Simulation summary

We ran r²SCAN+rVV10, harmonic on Y2Ir2Sn (C2/c) and found that its phonon cutoff frequency from r2SCAN is 204 cm-1, its vibrational contribution to the entropy at 298 K using the r²SCAN functional is 203.5 J/(mol K), its r2SCAN imaginary soft-mode frequency (most negative value, 0 if none) is 0 cm-1, its RMS displacement of Sn along one axis at 0 K (r2SCAN) is 0.0349 angstrom, its tin phonon band centre ω_av (r2SCAN) is 141 cm-1 and its tin mean force constant ⟨F⟩ calculated with r2SCAN is 154 N/m. We ran r²SCAN+rVV10 on V₄Pd₃Te₁₆ (C2/m) and found that its E_hull is 86 meV per atom, its cohesive energy (E_coh) is 3.52 eV/atom, its electronic DOS g(E_F) is 0.38 per eV per atom, its Sommerfeld parameter γ from the bare DOS at E_F is 20.7 mJ/(mol K²), its theoretical density is 7.10 g/cm³ and its ΔE_f with SOC is -0.335 eV/atom. We ran PBEsol+DMFT on Ir₅Fe (Cmmm) (uniaxial strain ∥ [100]: +2.4%, transverse dimensions constant) and found that its γ is 28.410 mJ/(mol K²). When Hf₂MgO₅ (Cmcm) is calculated with r²SCAN, the vibrational entropy S_vib at T = 50 K is 9.6 J/(mol K), the vibrational entropy S_vib at T = 100 K is 36.8 J/(mol K), the vibrational entropy S_vib at T = 200 K is 99.2 J/(mol K), the vibrational entropy S_vib at T = 298 K is 154.4 J/(mol K), the vibrational entropy S_vib at T = 600 K is 273.6 J/(mol K) and the vibrational entropy S_vib at T = 1000 K is 370.4 J/(mol K). When HfZr2Al2 (P4/mbm) is calculated with r²SCAN, the E_hull is 46 meV per atom, the cohesive energy (E_coh) is 5.41 eV/atom, the electronic DOS g(E_F) is 0.96 per eV per atom, the Sommerfeld parameter γ from the bare DOS at E_F is 11.30 mJ/(mol K²), the theoretical density is 6.80 g/cm³ and the ΔE_f with SOC is -0.422 eV/atom. When PdBaP (P6₃/mmc) is calculated with r²SCAN, the entropy at 298.15 K is 119.94 J/(mol K). We ran r²SCAN on Mn₁₃Tb₁₀C₁₈ (I4̄3m) and found that its E_hull is 0.0 meV per atom, its electronic DOS g(E_F) is 0.10 per eV per atom, its Sommerfeld parameter γ from the bare DOS at E_F is 9.4 mJ/(mol K²), its theoretical density is 7.91 g/cm³ and its total magnetic moment without the 4f contribution is 5.03 μB per formula unit. We ran r²SCAN+rVV10 on RbCeFeS3 (Cmcm) and found that its E_hull is 44 meV per atom, its cohesive energy (E_coh) is 4.80 eV/atom, its electronic DOS g(E_F) is 0.19 per eV per atom, its Sommerfeld parameter γ from the bare DOS at E_F is 2.76 mJ/(mol K²) and its theoretical density is 3.97 g/cm³. When YbCmTe₃ (Cmcm) is calculated with r²SCAN+rVV10, the E_hull is 73 meV per atom, the cohesive energy (E_coh) is 4.27 eV/atom, the electronic DOS g(E_F) is 0.87 per eV per atom, the Sommerfeld parameter γ from the bare DOS at E_F is 2.48 ×10⁻⁴ k_B/K per atom, the theoretical density is 8.35 g/cm³ and the total moment μ_tot is 6.33 μB per formula unit. We ran r²SCAN+rVV10 on Sr3PdBi3 (C2/m) and found that its E_hull is 60 meV per atom, its cohesive energy (E_coh) is 3.44 eV/atom, its electronic DOS g(E_F) is 0.43 per eV per atom, its Sommerfeld parameter γ from the bare DOS at E_F is 7.00 mJ/(mol K²), its theoretical density is 7.38 g/cm³ and its ΔE_f with SOC is -0.871 eV/atom. We ran PBEsol+DMFT on ScZrCo2 (Fm-3m) and found that its γ is 15.004 mJ/(mol K²). We ran r²SCAN+rVV10 on SnCdAg₂Te₃S (Cm) and found that its heat capacity at constant volume (50 K) is 100.8 J/(mol K), its heat capacity at constant volume (100 K) is 153.6 J/(mol K), its heat capacity at constant volume (200 K) is 184.8 J/(mol K), its heat capacity at constant volume (298 K) is 192.8 J/(mol K), its heat capacity at constant volume (600 K) is 197.6 J/(mol K) and its heat capacity at constant volume (1000 K) is 199.2 J/(mol K). We ran r²SCAN on GaYO₃ (C2/c) and found that its heat capacity at constant volume (50 K) is 15.0 J/(mol K), its heat capacity at constant volume (100 K) is 40.5 J/(mol K), its heat capacity at constant volume (200 K) is 77.0 J/(mol K), its heat capacity at constant volume (298 K) is 96.0 J/(mol K), its heat capacity at constant volume (600 K) is 116.0 J/(mol K) and its heat capacity at constant volume (1000 K) is 121.5 J/(mol K). We ran r²SCAN on Ga₂RhY₆ (P6̄2m) and found that its E_hull is 55 meV per atom, its cohesive energy (E_coh) is 4.52 eV/atom, its electronic DOS g(E_F) is 0.41 per eV per atom, its Sommerfeld parameter γ from the bare DOS at E_F is 8.73 mJ/(mol K²) and its theoretical density is 5.57 g/cm³. We ran r²SCAN on AuCu₁₅Rh₄ (P4/mmm) and found that its E_hull is 29 meV per atom, its cohesive energy (E_coh) is 4.16 eV/atom, its electronic DOS g(E_F) is 0.64 per eV per atom, its Sommerfeld parameter γ from the bare DOS at E_F is 30.2 mJ/(mol K²), its theoretical density is 10.54 g/cm³ and its ΔE_f with SOC is 0.018 eV/atom. When PtMg₂Sc (Cmcm) is calculated with r²SCAN, the E_hull is 19 meV per atom, the cohesive energy (E_coh) is 3.98 eV/atom, the electronic DOS g(E_F) is 0.50 per eV per atom, the Sommerfeld parameter γ from the bare DOS at E_F is 4.72 mJ/(mol K²), the theoretical density is 6.00 g/cm³ and the ΔE_f with SOC is -0.685 eV/atom. We ran r²SCAN on Y5Cu2Zn (I4/mcm) and found that its E_hull is 49 meV per atom, its cohesive energy (E_coh) is 3.91 eV/atom, its electronic DOS g(E_F) is 1.15 per eV per atom, its Sommerfeld parameter γ from the bare DOS at E_F is 21.76 mJ/(mol K²) and its theoretical density is 5.40 g/cm³. When Sr2Au2Al3 (C2/m) is calculated with r²SCAN, the E_hull is 66 meV per atom, the cohesive energy (E_coh) is 3.59 eV/atom, the electronic DOS g(E_F) is 0.48 per eV per atom, the Sommerfeld parameter γ from the bare DOS at E_F is 7.91 mJ/(mol K²), the theoretical density is 6.60 g/cm³ and the ΔE_f with SOC is -0.586 eV/atom. We ran PBEsol+DMFT on MoV₅ (P2/m) and found that its γ is 25.644 mJ/(mol K²). When Ag₄NiMg₅ (P4/mmm) is calculated with r²SCAN, the E_hull is 24 meV per atom, the cohesive energy (E_coh) is 2.64 eV/atom, the electronic DOS g(E_F) is 0.35 per eV per atom, the Sommerfeld parameter γ from the bare DOS at E_F is 8.2 mJ/(mol K²) and the theoretical density is 5.92 g/cm³. When Pd₁₄CrAs (Amm2) is calculated with r²SCAN, the E_hull is 63 meV per atom, the cohesive energy (E_coh) is 4.07 eV/atom, the electronic DOS g(E_F) is 1.14 per eV per atom, the Sommerfeld parameter γ from the bare DOS at E_F is 43.2 mJ/(mol K²) and the theoretical density is 11.23 g/cm³. When NbK₂Cl₆ (P4/mnc) is calculated with r²SCAN+rVV10, the vibrational entropy S_vib at T = 50 K is 62.1 J/(mol K), the vibrational entropy S_vib at T = 100 K is 148.5 J/(mol K), the vibrational entropy S_vib at T = 200 K is 272.7 J/(mol K), the vibrational entropy S_vib at T = 298 K is 355.5 J/(mol K), the vibrational entropy S_vib at T = 600 K is 507.6 J/(mol K) and the vibrational entropy S_vib at T = 1000 K is 621.0 J/(mol K). We ran r²SCAN on double perovskite TaScBa₂O₆ and found that its vibrational entropy S_vib at T = 50 K is 17 J/(mol K), its vibrational entropy S_vib at T = 100 K is 65 J/(mol K), its vibrational entropy S_vib at T = 200 K is 159 J/(mol K), its vibrational entropy S_vib at T = 298 K is 234 J/(mol K), its vibrational entropy S_vib at T = 600 K is 390 J/(mol K) and its vibrational entropy S_vib at T = 1000 K is 512 J/(mol K). We ran r²SCAN on PtIrCa₂Ge₄ (Amm2) and found that its E_hull is 64 meV per atom, its cohesive energy (E_coh) is 4.73 eV/atom, its electronic DOS g(E_F) is 0.35 per eV per atom, its Sommerfeld parameter γ from the bare DOS at E_F is 6.64 mJ/(mol K²), its theoretical density is 8.16 g/cm³ and its ΔE_f with SOC is -0.660 eV/atom.